Calculated properties

CsDyS4 (P4/nbm), interstitial H by DD-RSH-CAM (remark: 4f levels left out) -> (+/-) transition level above the valence band 0.76 eV, (+/-) transition level below the conduction band 1.77 eV
ordered Mg0.5Zn0.5O (Pmc21), V_{O} defect, 2a (0, 0.16, 0.62) by HSE06 (remark: further charges may be stable) -> (2+/0) transition level above the valence band 2.30 eV, (2+/0) transition level below the conduction band 1.56 eV
AgBi3O2(PO4)2 (P1), F_{O} defect, 1a (0.82, 0.35, 0.01) by HSE06 (remark: further charges may be stable) -> (+/-) transition level above the valence band 3.01 eV, (+/-) transition level below the conduction band 0.71 eV
LaSb3O9 (Cmcm), Mg on La's site by r²SCAN with HSE06 band edges (remark: further charges may be stable) -> (0/-) acceptor level above the valence band 0.97 eV, (0/-) acceptor level below the conduction band 2.54 eV
ordered Ga0.125Al0.875N (Cm), C_{N} defect, 2a (0.81, 0, 1) by r²SCAN with HSE06 band edges -> (0/-) acceptor level above the valence band 1.79 eV, (0/-) acceptor level below the conduction band 3.44 eV
ordered Hf0.5Zr0.5O2 (Pc), (Ta_{Hf}–La_{Zr}) defect complex, chemically ordered alloy by r²SCAN -> (+/0) donor level above the valence band -0.01 eV, (0/-) acceptor level above the valence band 4.06 eV
SrBi6O4(PO4)4 (P-1), Cl_{O} defect, 2i site at (0.32, 0.91, 0.9) by r²SCAN with HSE06 band edges -> (+/0) donor level above the valence band 3.79 eV, (+/0) donor level below the conduction band 1.14 eV
GeNb2O6 (Cc), W_{Nb} defect, 4a (0.33, 0.26, 0.02) by HSE06 (remark: further charges may be stable) -> (+/0) donor level above the valence band 2.02 eV, (+/0) donor level below the conduction band 0.67 eV
CuHg2BS4 (I-4), Cu on Hg's site, site 2b at 0 0 0.5 by DD-RSH-CAM (remark: further charges may be stable) -> (0/-) acceptor level above the valence band 0.91 eV, (0/-) acceptor level below the conduction band 0.59 eV
Bi3TaO7 (P-1), Ta_{i} defect by r²SCAN with HSE06 band edges (remark: further charges may be stable) -> (5+/4+) transition level above the valence band 2.42 eV, (5+/4+) transition level below the conduction band 1.30 eV, (4+/+) transition level above the valence band 2.57 eV, (4+/+) transition level below the conduction band 1.16 eV
La4Bi2O9 (P1), Pb_{Bi} defect, 1a (0.62, 0.08, 0.32) by r²SCAN with HSE06 band edges (remark: further charges may be stable) -> (0/-) acceptor level above the valence band 0.98 eV, (0/-) acceptor level below the conduction band 2.62 eV
Ca2Ge7O16 (P-4b2), Cl on O's site, site 8i at 0.07 0.86 0.34 by r²SCAN with HSE06 band edges -> (+/-) transition level above the valence band 4.13 eV
Ca3Al2Si3O12 (Ia-3d), V_{Ca} defect by r²SCAN with HSE06 band edges (remark: further charges may be stable) -> (-/2-) double acceptor level above the valence band 2.47 eV, (-/2-) double acceptor level below the conduction band 4.59 eV
CuHgSeBr (Pmma), Li_{Hg} defect, Wyckoff 2f, x = 0.25, y = 0.5, z = 0.72 by DD-RSH-CAM -> (0/-) acceptor level above the valence band 1.26 eV, (0/-) acceptor level below the conduction band 1.28 eV
Si2N2O (Cmc21), vacancy of Si next to interstitial H by r²SCAN (remark: the host may rearrange around v_Si–H_i(-1)) -> (-/2-) double acceptor level above the valence band 2.09 eV
Ca5Si2N6 (C2/m), Si_{i} defect by DD-RSH-CAM -> (+/0) donor level above the valence band 2.43 eV, (+/0) donor level below the conduction band 1.93 eV, (0/-) acceptor level above the valence band 2.77 eV, (0/-) acceptor level below the conduction band 1.60 eV, (-/2-) double acceptor level above the valence band 3.57 eV, (-/2-) double acceptor level below the conduction band 0.79 eV
cinnabar-type HgSe (P3221), V_{Hg} defect by r²SCAN+rVV10 with HSE06 band edges -> (2+/0) transition level above the valence band 0.48 eV, (2+/0) transition level below the conduction band 0.94 eV, (0/-) acceptor level above the valence band 0.56 eV, (0/-) acceptor level below the conduction band 0.86 eV, (-/2-) double acceptor level above the valence band 0.59 eV, (-/2-) double acceptor level below the conduction band 0.83 eV
Be4Te3Se (P-4m2), Li on Be's site, site 2g at 0 0.5 0.61 by DD-RSH-CAM -> (0/-) acceptor level above the valence band 0.10 eV, (0/-) acceptor level below the conduction band 2.81 eV
brannerite-type MgV2O6 (C2/m), Mo on V's site by r²SCAN with HSE06 band edges -> (+/0) donor level above the valence band 3.28 eV, (+/0) donor level below the conduction band 0.88 eV
Hg4BeSe5 (I-4), H_{i} defect by DD-RSH-CAM -> (+/0) donor level above the valence band 0.77 eV, (+/0) donor level below the conduction band 0.00 eV
alpha-Al2O3 (R-3c), interstitial P by r²SCAN with HSE06 band edges -> (3+/+) transition level above the valence band 4.32 eV, (3+/+) transition level below the conduction band 3.77 eV
CdTe, Cd_{i} defect by DD-RSH-CAM (remark: further charges may be stable) -> (2+/+) double donor level above the valence band 1.61 eV, (2+/+) double donor level below the conduction band 0.36 eV, (+/0) donor level above the valence band 1.71 eV, (+/0) donor level below the conduction band 0.26 eV
Sr2(CN2)Cl2 (C2/m), N vacancy by DD-RSH-CAM -> (2-/3-) triple acceptor level above the valence band 6.94 eV, (2-/3-) triple acceptor level below the conduction band 0.18 eV
Bi3InMo2O12 (C2/c), V_{Bi} defect, on the 4e position, fractional coordinates 0, 0.16, 0.25 by r²SCAN with HSE06 band edges -> (2+/+) double donor level above the valence band 0.14 eV, (2+/+) double donor level below the conduction band 3.82 eV, (+/0) donor level above the valence band 1.15 eV, (+/0) donor level below the conduction band 2.80 eV
V2O5 (Cc), F_{O} defect, 4a (0.39, 0.24, 0.61) by HSE06 (remark: further charges may be stable) -> (+/0) donor level above the valence band 2.35 eV, (+/0) donor level below the conduction band 0.62 eV
MgNb2O6 (Pbcn), Mg on Nb's site by r²SCAN with HSE06 band edges (remark: further charges may be stable) -> (0/-) acceptor level above the valence band 1.61 eV, (0/-) acceptor level below the conduction band 3.59 eV, (-/2-) double acceptor level above the valence band 1.63 eV, (-/2-) double acceptor level below the conduction band 3.57 eV, (2-/3-) triple acceptor level above the valence band 2.59 eV, (2-/3-) triple acceptor level below the conduction band 2.61 eV
Al2SiTe (I-42d), Te_{Si} defect by r²SCAN+rVV10 with HSE06 band edges (remark: further charges may be stable) -> (2+/+) double donor level above the valence band 1.44 eV, (2+/+) double donor level below the conduction band 0.14 eV, (+/0) donor level above the valence band 1.55 eV, (+/0) donor level below the conduction band 0.03 eV
GaN, (P_{N}–C_{Ga}) defect complex by HSE06 (remark: C_Ga–P_N(+1) can rearrange into a lower defect; C_Ga–P_N can rearrange into a lower defect; at or just beyond a band edge in HSE06) -> (+/0) donor level above the valence band 3.26 eV, (+/0) donor level below the conduction band -0.06 eV
4H-SiC, Fe_{Si} defect, Wyckoff position 2b at (1/3, 2/3, 0.25) by r²SCAN with HSE06 band edges -> (2+/+) double donor level above the valence band 0.35 eV, (2+/+) double donor level below the conduction band 2.79 eV, (+/0) donor level above the valence band 0.92 eV, (+/0) donor level below the conduction band 2.22 eV, (0/-) acceptor level above the valence band 1.43 eV, (0/-) acceptor level below the conduction band 1.71 eV
alpha-Mg3Bi2 (P-3m1), Cu_{Mg} defect, 2d position, fractional coordinates 1/3, 2/3, 0.37 by HSE06 -> (0/-) acceptor level above the valence band 0.00 eV, (0/-) acceptor level below the conduction band 0.24 eV
WMoS4 (Amm2), S on W's site by HSE06 -> (0/-) acceptor level above the valence band 0.70 eV, (0/-) acceptor level below the conduction band 0.83 eV, (-/2-) double acceptor level above the valence band 1.35 eV, (-/2-) double acceptor level below the conduction band 0.18 eV
CuMgVO4 (Cmcm), Cu_{Mg} defect by HSE06 (remark: further charges may be stable) -> (0/-) acceptor level above the valence band 1.42 eV, (0/-) acceptor level below the conduction band 1.22 eV